Simulation summary

Calculations on holes in LaAgSeS (space group R-3m) with r²SCAN+SOC yield a Seebeck coefficient at 600 K and a carrier concentration of 1e+18 cm⁻³ of 750 μV K⁻¹, a Seebeck coefficient at 600 K and a carrier concentration of 1e+19 cm⁻³ of 552 μV K⁻¹, a Seebeck coefficient at 600 K and a carrier concentration of 1e+20 cm⁻³ of 355 μV K⁻¹ and a Seebeck coefficient at 600 K and a carrier concentration of 1e+21 cm⁻³ of 169 μV K⁻¹.